First-principles data

| compound | space group | system | method | remark | net spin magnetisation per cell [μ_B] | maximum spin magnetic moment on a single atom [μ_B] |
|---|---|---|---|---|---|---|
| lanthanum diselenide | Pma2, no. 28 | antimony substitutional on selenium (site 4 of 4), sublattice concentration 1/16 | PBEsol | doubtful | 0.246 | 0.038 |